Calculated properties

Calculations on amorphous C:H (17 at.% H, 1.867 g/cc) with r2SCAN+rVV10 (remark: a learned potential made the glass; this method failed its lab check; its conductivities tend to be low) yield a Allen-Feldman thermal conductivity at 300 K of 1.29 W/(m K) and a thermal diffusivity at 300 K of 0.820 mm²/s.
With r2SCAN+rVV10, we obtain for amorphous Ta70Hf22Nb8 oxide (remark: a learned potential made the glass; this method failed its lab check; its conductivities tend to be low) a Allen-Feldman thermal conductivity at 300 K of 0.678 W/(m K) and a thermal diffusivity at 300 K of 0.305 mm²/s.
Calculations on amorphous IGZO (Zn:In:Ga = 63:24:13) with r2SCAN+rVV10 (remark: a learned potential made the glass; this method failed its lab check; its conductivities tend to be low) yield a Allen-Feldman thermal conductivity at 300 K of 0.763 W/(m K) and a thermal diffusivity at 300 K of 0.289 mm²/s.
Calculations on amorphous Al66La34 oxide with r2SCAN+rVV10 (remark: a learned potential made the glass; this method failed its lab check; its conductivities tend to be low) yield a Allen-Feldman thermal conductivity at 300 K of 0.908 W/(m K) and a thermal diffusivity at 300 K of 0.401 mm²/s.
Calculations on amorphous Si:H (45 at.% H, 1.650 g/cc) with r2SCAN+rVV10 (remark: a learned potential made the glass; this method failed its lab check; its conductivities tend to be low) yield a Allen-Feldman thermal conductivity at 300 K of 0.383 W/(m K) and a thermal diffusivity at 300 K of 0.245 mm²/s.
Calculations on amorphous germanium-tellurium-selenium (5 at.% Ge, 55 at.% Te and 40 at.% Se) with r2SCAN+rVV10 (remark: a learned potential made the glass; this method failed its lab check; its conductivities tend to be low) yield a Allen-Feldman thermal conductivity at 300 K of 0.132 W/(m K) and a thermal diffusivity at 300 K of 0.110 mm²/s.
Calculations on amorphous (Zr₀.₆₉Si₀.₂₆Hf₀.₀₅)O₂ with r2SCAN+rVV10 (remark: a learned potential made the glass; this method failed its lab check; its conductivities tend to be low) yield a Allen-Feldman thermal conductivity at 300 K of 0.885 W/(m K) and a thermal diffusivity at 300 K of 0.382 mm²/s.
Calculations on amorphous In₂Ga₂ZnO₇ with r2SCAN+rVV10 (remark: a learned potential made the glass; this method failed its lab check; its conductivities tend to be low) yield a Allen-Feldman thermal conductivity at 300 K of 0.789 W/(m K) and a thermal diffusivity at 300 K of 0.308 mm²/s.
With r2SCAN+rVV10, we obtain for amorphous Zr76Hf12Ti12 oxide (remark: a learned potential made the glass; this method failed its lab check; its conductivities tend to be low) a Allen-Feldman thermal conductivity at 300 K of 1.02 W/(m K) and a thermal diffusivity at 300 K of 0.396 mm²/s.
With r2SCAN+rVV10, we obtain for amorphous arsenic-tellurium-selenium-sulfur (5 at.% As, 78 at.% Te, 6 at.% Se and 11 at.% S) (remark: a learned potential made the glass; this method failed its lab check; its conductivities tend to be low) a Allen-Feldman thermal conductivity at 300 K of 0.141 W/(m K) and a thermal diffusivity at 300 K of 0.122 mm²/s.
Calculations on amorphous Si70Y30 oxide with r2SCAN+rVV10 (remark: a learned potential made the glass; this method failed its lab check; its conductivities tend to be low) yield a Allen-Feldman thermal conductivity at 300 K of 0.764 W/(m K) and a thermal diffusivity at 300 K of 0.389 mm²/s.
Calculations on amorphous germanium-silicon-selenium (25 at.% Ge, 11 at.% Si and 64 at.% Se) with r2SCAN+rVV10 (remark: a learned potential made the glass; this method failed its lab check; its conductivities tend to be low) yield a Allen-Feldman thermal conductivity at 300 K of 0.154 W/(m K) and a thermal diffusivity at 300 K of 0.123 mm²/s.
Calculations on amorphous germanium-tellurium-selenium (5 at.% Ge, 32 at.% Te and 63 at.% Se) with r2SCAN+rVV10 (remark: a learned potential made the glass; this method failed its lab check; its conductivities tend to be low) yield a Allen-Feldman thermal conductivity at 300 K of 0.135 W/(m K) and a thermal diffusivity at 300 K of 0.110 mm²/s.
With r2SCAN+rVV10, we obtain for amorphous C:H (42 at.% H, 1.944 g/cc) (remark: a learned potential made the glass; the glass is under strong stress; this method failed its lab check; its conductivities tend to be low) a Allen-Feldman thermal conductivity at 300 K of 1.12 W/(m K) and a thermal diffusivity at 300 K of 0.587 mm²/s.